Calculated properties

r²SCAN gives YMg$_4$Pt$_5$ (P4/mmm, #123) a width of hyperbolic range of 0.00 eV and a mean interband ε2 from 800 to 2500 nm of 33.
r²SCAN gives Li$_2$Au$_4$AlSn (R$\bar{3}$m, #166) a width of hyperbolic range of 0.00 eV and a mean interband ε2 from 800 to 2500 nm of 39.